First-principles data

Y2TaRu5B2 (P4/mbm, no. 127); DFT (r2SCAN); absorptive part of the interband relative permittivity at 0.5 eV: 74; absorptive part of the interband relative permittivity at 0.75 eV: 46; absorptive part of the interband relative permittivity at 1 eV: 27; absorptive part of the interband relative permittivity at 1.25 eV: 16; absorptive part of the interband relative permittivity at 1.5 eV: 15; absorptive part of the interband relative permittivity at 2 eV: 16
SrAg6Ga2 (P4/mmm, no. 123); DFT (r2SCAN); absorptive part of the interband relative permittivity at 0.5 eV: 96; absorptive part of the interband relative permittivity at 0.75 eV: 79; absorptive part of the interband relative permittivity at 1 eV: 39; absorptive part of the interband relative permittivity at 1.25 eV: 22; absorptive part of the interband relative permittivity at 1.5 eV: 18; absorptive part of the interband relative permittivity at 2 eV: 10
Y4C2O (Imma); DFT (r2SCAN); absorptive part of the interband relative permittivity at 0.5 eV: 9.5; absorptive part of the interband relative permittivity at 0.75 eV: 8.3; absorptive part of the interband relative permittivity at 1 eV: 9.6; absorptive part of the interband relative permittivity at 1.25 eV: 11; absorptive part of the interband relative permittivity at 1.5 eV: 9.9; absorptive part of the interband relative permittivity at 2 eV: 8.1
LaIr2P2 (I4/mmm, no. 139); DFT (r2SCAN); absorptive part of the interband relative permittivity at 0.5 eV: 26; absorptive part of the interband relative permittivity at 0.75 eV: 26; absorptive part of the interband relative permittivity at 1 eV: 21; absorptive part of the interband relative permittivity at 1.25 eV: 21; absorptive part of the interband relative permittivity at 1.5 eV: 16; absorptive part of the interband relative permittivity at 2 eV: 13
Y3Pd2Ge4 (C2/m, no. 12); DFT (r2SCAN); absorptive part of the interband relative permittivity at 3 eV: 14; absorptive part of the interband relative permittivity at 5 eV: 8.4
TiZnGaAl (Pmmm); DFT (r2SCAN); absorptive part of the interband relative permittivity at 3 eV: 14; absorptive part of the interband relative permittivity at 5 eV: 17
Nb12Pd3In (Pmmm, no. 47); DFT (r2SCAN); absorptive part of the interband relative permittivity at 0.5 eV: 125; absorptive part of the interband relative permittivity at 0.75 eV: 92; absorptive part of the interband relative permittivity at 1 eV: 73; absorptive part of the interband relative permittivity at 1.25 eV: 56; absorptive part of the interband relative permittivity at 1.5 eV: 43; absorptive part of the interband relative permittivity at 2 eV: 31
Pd5Au4Zn (P4/mmm); DFT (r2SCAN); absorptive part of the interband relative permittivity at 3 eV: 10; absorptive part of the interband relative permittivity at 5 eV: 5.1
Sc2WMoC3 (Cm, no. 8); DFT (r2SCAN); absorptive part of the interband relative permittivity at 3 eV: 12; absorptive part of the interband relative permittivity at 5 eV: 9.4
epsilon-titanium(II) hydride (I4/mmm, no. 139); DFT (r2SCAN); absorptive part of the interband relative permittivity at 3 eV: 11; absorptive part of the interband relative permittivity at 5 eV: 4.0
BaAu2In2 (C2/m, no. 12); DFT (r2SCAN); absorptive part of the interband relative permittivity at 3 eV: 7.6; absorptive part of the interband relative permittivity at 5 eV: 5.3
Hf6Ru5Ir (Immm, no. 71); DFT (r2SCAN); absorptive part of the interband relative permittivity at 0.5 eV: 47; absorptive part of the interband relative permittivity at 0.75 eV: 35; absorptive part of the interband relative permittivity at 1 eV: 25; absorptive part of the interband relative permittivity at 1.25 eV: 21; absorptive part of the interband relative permittivity at 1.5 eV: 19; absorptive part of the interband relative permittivity at 2 eV: 20